Simulation summary

Mg2Hg2S3Te (R3m) | PET-MAD-S 1.6 (machine-learned potential) | cell volume V (hexagonal axes) 645.6 Å³ | number of atoms in the cell 24 | volume per atom 26.90 Å³
TlLa5Se4 (I4/m) | SOGGA | cell volume V (Z = 2) 564.2 Å³
Bi2SrO6 (P-31m) | rVV10 | cell volume 148.9 Å³ | number of atoms in the cell 9 | volume per atom 16.54 Å³
NbMnO4 (I-4m2) | DFT (PBE) | cell volume V (Z = 2) 148.5 Å³
InZrY (P6_3/mmc) | HSE06 hybrid DFT | unit-cell volume (6 atoms) 151.2 Å³
PdAg2F7 (C2/c) | r2SCAN meta-GGA | volume of the unit cell (40 atoms) 611.2 Å³
OsMn2TbSi4 (Cmcm) | DFT (PBE) | cell volume 460.5 Å³ | number of formula units Z 4 | volume per atom 14.39 Å³
GaNiTa (P-6m2) | MACE-MPA-0 (machine-learned potential) | unit cell volume 42.93 Å³ | number of atoms in the cell 3 | volume per atom 14.31 Å³